DFT results

Within r²SCAN, monoclinic In2PdK3O6 (C2/m) is found to have a formation energy of -1.51 eV per atom. Within r²SCAN, Hf2Ti2V2O13 (Cmm2) is found to have a formation energy of -3.12 eV per atom. orthorhombic VMnNaO4 (Pnma) was studied in r2SCAN+rVV10, where its formation energy equals -2.41 eV per atom. Within MS-PBEl, trigonal Al2MoTi3 (P-3m1) is found to have a formation energy of -0.39 eV per atom. Within RPA@r2SCAN, AgInS2 (P3m1) is found to have a formation energy of -0.59 eV per atom. monoclinic InPd4Mn (C2/m) was studied in r²SCAN, where its formation energy equals -0.47 eV per atom. orthorhombic CoTi3 (Cmcm) was studied in r²SCAN, where its formation energy equals -0.14 eV per atom. Within MACE-MPA-0 (machine-learned potential), orthorhombic CuPS (Pmn2_1) is found to have a formation energy of -0.06 eV per atom. triclinic Zn2SnO6C (P-1) was studied in r2SCAN+rVV10, where its formation energy equals -1.65 eV per atom. orthorhombic Sn2Al2La3 (Immm) was studied in PET-OMAD-S (machine-learned potential), where its formation energy equals -0.61 eV per atom. Within GGA-PBEsol, trigonal Sn6CuAu2Ni3 (P-3m1) is found to have a formation energy of -0.25 eV per atom. Within r²SCAN, rutile-type TaO2 is found to have a formation energy of -2.81 eV per atom. Within BEEF-vdW, orthorhombic ZnBa2O3 (Immm) is found to have a formation energy of -2.23 eV per atom. BaPd2Au (R-3m) was studied in r²SCAN, where its formation energy equals -0.57 eV per atom. Within r²SCAN, orthorhombic Zn5Rh5Sr2 (Pmmm) is found to have a formation energy of -0.43 eV per atom. Ga2AlBAs4 (R3m) was studied in PET-OMAD-S (machine-learned potential), where its formation energy equals -0.12 eV per atom.